With HSEsol, we obtain for a sheet of SiBiTe3 (space group P-31m) (2 layers) a conduction band minimum below the vacuum level of 3.92 eV.